DFT results

ScNb₆Cl₁₈ (space group R-3) by r²SCAN+rVV10 shifted to the HSE06 gap => direct absorption at 589 nm 2.9 per μm
NaGaCr₄S₈ (space group F-43m) by r²SCAN shifted to the HSE06 gap => direct absorption at 589 nm 0.00 per μm, efficiency of an ideal solar cell 0.5 μm thick by direct absorption 16.1 %
Sr₂PdTiO₆ (space group Fm-3m) by r²SCAN shifted to the HSE06 gap => direct absorption at 589 nm 0.00 per μm, efficiency of an ideal solar cell 0.5 μm thick by direct absorption 11.2 %